Simulation summary

Cu2NiV2O8 (P21/c, No. 14), temperature: 300
functional: DFT-r2SCAN
4-phonon to total scattering rate ratio for heat-carrying modes (phonon BTE, r2SCAN, 300 K): 5.8 %
phonon MFP at 50% of cumulative κ_L at room temperature from the Boltzmann transport equation with r2SCAN: 45.7 nm

CaPtSn2O6 (Cmmm), temperature: 300
functional: DFT-r2SCAN
4-phonon to total scattering rate ratio for heat-carrying modes (phonon BTE, r2SCAN, 300 K): 5.0 %
phonon MFP at 50% of cumulative κ_L at room temperature from the Boltzmann transport equation with r2SCAN: 94.6 nm